First-principles data

CoNiSn4 (R-3m) / DFT-LDA / electronic DOS in a window of about ±0.2 eV centered on the Fermi energy 0.435 states/eV per atom
Ni3Te2Se4 (110) surface (C2/m, monoclinic), d_slab = 10.8 Å / HSEsol / electronic DOS in a window of about ±0.2 eV centered on the Fermi energy 0.437 states/eV per atom
AlPt2 (P63/mmc, hexagonal) / DFT (PBEsol) / electronic DOS in a window of about ±0.2 eV centered on the Fermi energy 0.341 states/eV per atom / arithmetic mean of the Voigt and Reuss shear moduli 51.68 GPa / Young's modulus (Voigt–Reuss–Hill average) 144.1 GPa / C11 319.7 GPa / C12 248.2 GPa / C13 141.3 GPa
Pt8Rh (I4/mmm, tetragonal), +1.5% strain applied along the [001] axis / r2SCAN meta-GGA / electronic DOS in a window of about ±0.2 eV centered on the Fermi energy 1.821 states/eV per atom / ΔE vs. the undeformed cell 1.658 meV/atom / uniaxial stress (tension positive) 2.320 GPa
NiPd3Mn4 (P4/mmm, tetragonal) / HISS / electronic DOS in a window of about ±0.2 eV centered on the Fermi energy 0.233 states/eV per atom / spin polarisation of the electronic states near the Fermi level -5.92 % / maximum spin magnetic moment on a single atom 4.542 μB
Lu4PAsBiSb (P2/m, monoclinic), same cell size and shape as Sc4PAsBiSb / rev-vdW-DF2 / electronic DOS in a window of about ±0.2 eV centered on the Fermi energy 0.182 states/eV per atom
AlCo3W2 (P4/mmm, tetragonal), same cell size and shape as Ti2Co3Al / DFT (PBEsol) / electronic DOS in a window of about ±0.2 eV centered on the Fermi energy 1.207 states/eV per atom / spin polarisation of the electronic states near the Fermi level -29.78 % / maximum spin magnetic moment on a single atom 1.314 μB
CuSr2PAs (Cmc21, orthorhombic) / r2SCAN meta-GGA / electronic DOS in a window of about ±0.2 eV centered on the Fermi energy 0.535 states/eV per atom / arithmetic mean of the Voigt and Reuss shear moduli 23.76 GPa / Young's modulus (Voigt–Reuss–Hill average) 61.00 GPa / Poisson's ratio (Voigt–Reuss–Hill average) 0.284 / longitudinal sound velocity vl (polycrystalline) 4.265 km/s / shear sound speed (polycrystalline) 2.344 km/s